First-principles data

Crystal	Space group	System	Method	Result
Ti5Ni3	P4/mmm, No. 123	keeping the Ti5Ir3 lattice	r²SCAN+rVV10	electronic density of states near the Fermi level (within about 0.2 eV) 1.009 states/eV per atom
GdPt4In	F-43m	(110) surface, ending in 2 Pt over GdPt2In and, on the other side, ending in GdPt2In over 2 Pt	DFT-r2SCAN	surface energy γ̄ (mean of top and bottom surfaces) 1.41 J/m^2; average of the principal surface stresses (mean of both faces, tension positive) 2.1 N/m